First-principles data

Task: estimate the r2SCAN+rVV10 result for amorphous B45N45H10 at 3.070 g/cm³ (remark: a learned potential made the glass; the glass is under strong stress).
Answer: constant-volume specific heat (harmonic approximation, 500 K) 1.35 J g⁻¹ K⁻¹ and constant-volume specific heat (harmonic approximation, 600 K) 1.53 J g⁻¹ K⁻¹

Task: estimate the r2SCAN+rVV10 result for Sn-In-Ga-O glass (cation ratio Sn:In:Ga = 48:30:22) (remark: a learned potential made the glass).
Answer: constant-volume specific heat (harmonic approximation, 100 K) 0.166 J g⁻¹ K⁻¹, constant-volume specific heat (harmonic approximation, 150 K) 0.245 J g⁻¹ K⁻¹, constant-volume specific heat (harmonic approximation, 200 K) 0.307 J g⁻¹ K⁻¹, constant-volume specific heat (harmonic approximation, 250 K) 0.353 J g⁻¹ K⁻¹, constant-volume specific heat (harmonic approximation, 300 K) 0.386 J g⁻¹ K⁻¹ and constant-volume specific heat (harmonic approximation, 400 K) 0.430 J g⁻¹ K⁻¹

Q: What does r2SCAN+rVV10 give for silicon boron oxide glass (B/(Si+B) = 0.49) (remark: a learned potential made the glass; the cells have voids)?
A: The constant-volume specific heat (harmonic approximation, 100 K) is 0.298 J g⁻¹ K⁻¹, the constant-volume specific heat (harmonic approximation, 150 K) is 0.447 J g⁻¹ K⁻¹, the constant-volume specific heat (harmonic approximation, 200 K) is 0.577 J g⁻¹ K⁻¹, the constant-volume specific heat (harmonic approximation, 250 K) is 0.692 J g⁻¹ K⁻¹, the constant-volume specific heat (harmonic approximation, 300 K) is 0.792 J g⁻¹ K⁻¹ and the constant-volume specific heat (harmonic approximation, 400 K) is 0.952 J g⁻¹ K⁻¹.

Q: What does r2SCAN+rVV10 give for amorphous Ge31S36Se33 (remark: a learned potential made the glass)?
A: The constant-volume specific heat (harmonic approximation, 100 K) is 0.238 J g⁻¹ K⁻¹, the constant-volume specific heat (harmonic approximation, 150 K) is 0.302 J g⁻¹ K⁻¹, the constant-volume specific heat (harmonic approximation, 200 K) is 0.340 J g⁻¹ K⁻¹, the constant-volume specific heat (harmonic approximation, 250 K) is 0.363 J g⁻¹ K⁻¹, the constant-volume specific heat (harmonic approximation, 300 K) is 0.377 J g⁻¹ K⁻¹ and the constant-volume specific heat (harmonic approximation, 400 K) is 0.392 J g⁻¹ K⁻¹.

Task: estimate the r2SCAN+rVV10 result for silicon aluminum boron barium oxide glass (Al/(Si+Al+B+Ba) = 0.3, B/(Si+Al+B+Ba) = 0.1, Ba/(Si+Al+B+Ba) = 0.08) (remark: a learned potential made the glass).
Answer: constant-volume specific heat (harmonic approximation, 500 K) 0.863 J g⁻¹ K⁻¹ and constant-volume specific heat (harmonic approximation, 600 K) 0.917 J g⁻¹ K⁻¹

Task: estimate the r2SCAN+rVV10 result for hafnium aluminum silicon oxide glass (Al/(Hf+Al+Si) = 0.28, Si/(Hf+Al+Si) = 0.24) (remark: a learned potential made the glass).
Answer: constant-volume specific heat (harmonic approximation, 100 K) 0.141 J g⁻¹ K⁻¹, constant-volume specific heat (harmonic approximation, 150 K) 0.220 J g⁻¹ K⁻¹, constant-volume specific heat (harmonic approximation, 200 K) 0.285 J g⁻¹ K⁻¹, constant-volume specific heat (harmonic approximation, 250 K) 0.337 J g⁻¹ K⁻¹, constant-volume specific heat (harmonic approximation, 300 K) 0.377 J g⁻¹ K⁻¹ and constant-volume specific heat (harmonic approximation, 400 K) 0.433 J g⁻¹ K⁻¹

Q: What does r2SCAN+rVV10 give for yttrium hafnium zirconium oxide glass (Hf/(Y+Hf+Zr) = 0.31, Zr/(Y+Hf+Zr) = 0.3) (remark: a learned potential made the glass)?
A: The constant-volume specific heat (harmonic approximation, 100 K) is 0.155 J g⁻¹ K⁻¹, the constant-volume specific heat (harmonic approximation, 150 K) is 0.236 J g⁻¹ K⁻¹, the constant-volume specific heat (harmonic approximation, 200 K) is 0.297 J g⁻¹ K⁻¹, the constant-volume specific heat (harmonic approximation, 250 K) is 0.341 J g⁻¹ K⁻¹, the constant-volume specific heat (harmonic approximation, 300 K) is 0.372 J g⁻¹ K⁻¹ and the constant-volume specific heat (harmonic approximation, 400 K) is 0.411 J g⁻¹ K⁻¹.

Q: What does r2SCAN+rVV10 give for Sn-Zn-O glass (cation ratio Sn:Zn = 53:47) (remark: a learned potential made the glass)?
A: The constant-volume specific heat (harmonic approximation, 500 K) is 0.482 J g⁻¹ K⁻¹ and the constant-volume specific heat (harmonic approximation, 600 K) is 0.496 J g⁻¹ K⁻¹.

Q: What does r2SCAN+rVV10 give for amorphous Si71P18Y11 oxide (remark: a learned potential made the glass)?
A: The constant-volume specific heat (harmonic approximation, 100 K) is 0.256 J g⁻¹ K⁻¹, the constant-volume specific heat (harmonic approximation, 150 K) is 0.392 J g⁻¹ K⁻¹, the constant-volume specific heat (harmonic approximation, 200 K) is 0.505 J g⁻¹ K⁻¹, the constant-volume specific heat (harmonic approximation, 250 K) is 0.599 J g⁻¹ K⁻¹, the constant-volume specific heat (harmonic approximation, 300 K) is 0.677 J g⁻¹ K⁻¹ and the constant-volume specific heat (harmonic approximation, 400 K) is 0.797 J g⁻¹ K⁻¹.

Q: What does DFT (r2SCAN) give for glassy CoFeY (atomic ratio Co:Fe:Y = 40:40:20) (remark: a learned potential made the glass)?
A: The constant-volume specific heat (harmonic approximation, 100 K) is 0.239 J g⁻¹ K⁻¹, the constant-volume specific heat (harmonic approximation, 150 K) is 0.307 J g⁻¹ K⁻¹, the constant-volume specific heat (harmonic approximation, 200 K) is 0.339 J g⁻¹ K⁻¹, the constant-volume specific heat (harmonic approximation, 250 K) is 0.356 J g⁻¹ K⁻¹, the constant-volume specific heat (harmonic approximation, 300 K) is 0.367 J g⁻¹ K⁻¹ and the constant-volume specific heat (harmonic approximation, 400 K) is 0.377 J g⁻¹ K⁻¹.

Task: estimate the r2SCAN+rVV10 result for amorphous Ta80Hf14Al6 oxide (remark: a learned potential made the glass).
Answer: constant-volume specific heat (harmonic approximation, 100 K) 0.129 J g⁻¹ K⁻¹, constant-volume specific heat (harmonic approximation, 150 K) 0.187 J g⁻¹ K⁻¹, constant-volume specific heat (harmonic approximation, 200 K) 0.233 J g⁻¹ K⁻¹, constant-volume specific heat (harmonic approximation, 250 K) 0.269 J g⁻¹ K⁻¹, constant-volume specific heat (harmonic approximation, 300 K) 0.295 J g⁻¹ K⁻¹ and constant-volume specific heat (harmonic approximation, 400 K) 0.331 J g⁻¹ K⁻¹

Q: What does r2SCAN+rVV10 give for Si–Sb–Te glass (25 at.% Si, 7 at.% Sb and 68 at.% Te) (remark: a learned potential made the glass)?
A: The constant-volume specific heat (harmonic approximation, 500 K) is 0.238 J g⁻¹ K⁻¹ and the constant-volume specific heat (harmonic approximation, 600 K) is 0.240 J g⁻¹ K⁻¹.

Task: estimate the r2SCAN+rVV10 result for ZrBaON glass (31.7 at.% Zr, 5.6 at.% Ba, 50.2 at.% O and 12.5 at.% N) (remark: a learned potential made the glass).
Answer: constant-volume specific heat (harmonic approximation, 500 K) 0.485 J g⁻¹ K⁻¹ and constant-volume specific heat (harmonic approximation, 600 K) 0.500 J g⁻¹ K⁻¹

Q: What does r2SCAN+rVV10 give for amorphous Al32P23Si23B22 oxide (remark: a learned potential made the glass)?
A: The constant-volume specific heat (harmonic approximation, 500 K) is 1.01 J g⁻¹ K⁻¹ and the constant-volume specific heat (harmonic approximation, 600 K) is 1.08 J g⁻¹ K⁻¹.

Q: What does r2SCAN+rVV10 give for In–Ge–Se–S glass (11 at.% In, 48 at.% Ge, 16 at.% Se and 25 at.% S) (remark: a learned potential made the glass)?
A: The constant-volume specific heat (harmonic approximation, 100 K) is 0.235 J g⁻¹ K⁻¹, the constant-volume specific heat (harmonic approximation, 150 K) is 0.290 J g⁻¹ K⁻¹, the constant-volume specific heat (harmonic approximation, 200 K) is 0.319 J g⁻¹ K⁻¹, the constant-volume specific heat (harmonic approximation, 250 K) is 0.334 J g⁻¹ K⁻¹, the constant-volume specific heat (harmonic approximation, 300 K) is 0.343 J g⁻¹ K⁻¹ and the constant-volume specific heat (harmonic approximation, 400 K) is 0.353 J g⁻¹ K⁻¹.

Q: What does r2SCAN+rVV10 give for SiCaON glass (23 at.% Si, 18.1 at.% Ca, 48.3 at.% O and 10.6 at.% N) (remark: a learned potential made the glass)?
A: The constant-volume specific heat (harmonic approximation, 500 K) is 0.903 J g⁻¹ K⁻¹ and the constant-volume specific heat (harmonic approximation, 600 K) is 0.949 J g⁻¹ K⁻¹.